Calculated properties

Task: estimate the r2SCAN+rVV10 result for MnSb<sub>4</sub>S<sub>7</sub> (space group C2/m, monoclinic).
Answer: S 3p-band center vs. VBM (occupied states) -3.27 eV

Task: estimate the r2SCAN+rVV10 result for Cm<sub>2</sub>GeCl<sub>2</sub> (space group P-3m1, trigonal).
Answer: Ge 4p-band center vs. VBM (occupied states) -1.12 eV, number of 3p electrons per chlorine atom in filled states 5.3 and Cl 3p-band center vs. VBM (occupied states) -5.07 eV

Task: estimate the r2SCAN result for Rb<sub>2</sub>Li<sub>4</sub>Gd<sub>4</sub>S<sub>9</sub> (space group C2/m, monoclinic).
Answer: S 3p-band center vs. VBM (occupied states) -1.45 eV

Task: estimate the r2SCAN+rVV10 result for Cs<sub>2</sub>Ca<sub>2</sub>NpS<sub>6</sub> (space group C2/m, monoclinic).
Answer: S 3p-band center vs. VBM (occupied states) -1.29 eV

Q: What does r2SCAN+rVV10 give for In5Br3Cl2 (space group C2/m)?
A: The Cl 3p-band center vs. VBM (occupied states) is -3.06 eV.

Task: estimate the r2SCAN+rVV10 result for Ba<sub>2</sub>InSbTe<sub>5</sub> (space group Cmc2<sub>1</sub>, orthorhombic).
Answer: Sb 5s-band center vs. VBM (occupied states) -8.51 eV, number of 5p electrons per antimony atom in filled states 2.6, number of 5s electrons per tellurium atom in filled states 1.8, Te 5s-band center vs. VBM (occupied states) -10.47 eV, number of 5p electrons per tellurium atom in filled states 4.8 and Te 5p-band center vs. VBM (occupied states) -1.88 eV

Task: estimate the r2SCAN+rVV10 result for KCmS2 (space group R-3m).
Answer: S 3p-band center vs. VBM (occupied states) -1.64 eV

Task: estimate the r2SCAN+rVV10 result for AgIn4GaSe8 (space group P-42m).
Answer: Ga 4s-band center vs. VBM (occupied states) -7.71 eV, number of 4p electrons per gallium atom in filled states 1.7, number of 4p electrons per selenium atom in filled states 4.5 and Se 4p-band center vs. VBM (occupied states) -2.75 eV